First-principles data

Q: What does r2SCAN meta-GGA give for CuNbS3 [Pnma]?
A: The volume of the conventional unit cell is 425.8 Å³ and the number of formula units Z is 4.

Task: estimate the r²SCAN+rVV10 result for RbReO4 [Pbcn].
Answer: cell volume (24 atoms) 458.4 Å³

Q: What does GGA-PBEsol give for KCl3 [R-3m]?
A: The volume of the conventional unit cell (hexagonal axes) is 461.3 Å³ and the number of formula units Z is 3.

Q: What does r²SCAN+D3(BJ) give for C16H4Cl4P4 [P-1]?
A: The conventional cell volume (Z = 1) is 410.0 Å³.

Q: What does r2SCAN meta-GGA give for cubic Cd2SnO4?
A: The cell volume V (Z = 8) is 783.3 Å³.

Task: estimate the GGA-PBEsol result for defect chalcopyrite HgGa2Se4 [I-4].
Answer: volume of the conventional unit cell 356.6 Å³ and number of formula units Z 2

Task: estimate the r2SCAN meta-GGA result for Sc2Pt6Zn11 [R-3m].
Answer: cell volume V (hexagonal axes, Z = 3) 912.6 Å³

Task: estimate the GGA-PBE result for PdNiSi [F-43m].
Answer: volume of the unit cell (12 atoms) 176.0 Å³

Task: estimate the r2SCAN meta-GGA result for K2S2O5 [P21/m].
Answer: cell volume (18 atoms) 316.0 Å³

Q: What does DFT-LDA give for HfZrAsP [P-6m2]?
A: The cell volume V is 145.4 Å³ and the number of atoms in the cell is 8.

Q: What does GGA-PBE give for Ga3PAs2 [I-4m2]?
A: The cell volume (Z = 2) is 272.7 Å³ and the volume per atom is 22.73 Å³.

Q: What does DFT-LDA give for PbTe3 [P4/mmm]?
A: The unit cell volume (Z = 1) is 127.2 Å³.

Q: What does GGA-PBEsol give for ScPdGa [P-62m]?
A: The unit-cell volume is 151.2 Å³ and the number of atoms in the cell is 9.

Task: estimate the GGA-PBE result for Cu2Fe2AsSb [P4mm].
Answer: unit cell volume 90.72 Å³ and number of formula units Z 1

Task: estimate the PET-MAD-S 1.6 (machine-learned potential) result for Ra2AuO3 [Immm].
Answer: volume of the unit cell 237.4 Å³ and number of formula units Z 2

Task: estimate the PBE+D3(BJ) result for AlB3As4 [Imm2].
Answer: unit cell volume (Z = 2) 309.1 Å³ and volume per atom 19.32 Å³

Q: What does r²SCAN+U give for 3R-AgFeO2?
A: The unit cell volume (hexagonal axes, 12 atoms) is 149.8 Å³ and the volume per atom is 12.48 Å³.

Task: estimate the PET-OMat-S (machine-learned potential) result for NaLiNb2O6 [R3].
Answer: cell volume (hexagonal axes) 359.2 Å³ and number of formula units Z 3

Task: estimate the GGA-PBEsol result for Cd4HgZnS6 [P3m1].
Answer: volume of the unit cell (12 atoms) 286.6 Å³

Task: estimate the GGA-PBEsol result for Co13Fe3 [Amm2].
Answer: conventional cell volume 338.2 Å³ and number of formula units Z 2

Task: estimate the r2SCAN meta-GGA result for Au4InBi [F-43m].
Answer: cell volume V 502.3 Å³, number of atoms in the cell 24 and volume per atom 20.93 Å³

Q: What does GGA-PBE give for TiGeSi [F222]?
A: The unit-cell volume (24 atoms) is 363.6 Å³.

Q: What does PET-OMat-S (machine-learned potential) give for Nb3Ru2Al7 [Fmmm]?
A: The volume of the unit cell (Z = 4) is 758.7 Å³ and the volume per atom is 15.81 Å³.

Q: What does DFT-LDA give for NiSn [Pmmn]?
A: The volume of the unit cell (Z = 2) is 62.88 Å³ and the volume per atom is 15.72 Å³.